DFT results

Compound & Symmetry & Functional & Result \\
\hline
Pb$_{3}$Mg$_{5}$Rb$_{2}$ & I4/mmm, #139 & r2SCAN & states at the Fermi level per eV per atom of its element (Pb 6s) 0.014; states at the Fermi level per eV per atom of its element (Pb 6p) 0.81 \\
Pt$_{2}$Ni$_{6}$W & P$\bar{1}$, #2 & r2SCAN & states at the Fermi level per eV per atom of its element (W 5d) 0.67; states at the Fermi level per eV per atom of its element (Ni 3d) 1.15; states at the Fermi level per eV per atom of its element (Pt 5d) 0.57 \\
ScNiLaS$_{3}$ & P2$_{1}$/m, #11 & r2SCAN & states at the Fermi level per eV per atom of its element (La 5d) 0.18; states at the Fermi level per eV per atom of its element (La 4f) 0.042; states at the Fermi level per eV per atom of its element (Ni 3d) 0.44; states at the Fermi level per eV per atom of its element (Sc 3d) 0.20; states at the Fermi level per eV per atom of its element (S 3p) 0.052 \\
Al$_{2}$NiTi & P4/mmm, #123 & r2SCAN & states at the Fermi level per eV per atom of its element (Ti 3d) 0.84; states at the Fermi level per eV per atom of its element (Ni 3d) 0.46; states at the Fermi level per eV per atom of its element (Al 3p) 0.17 \\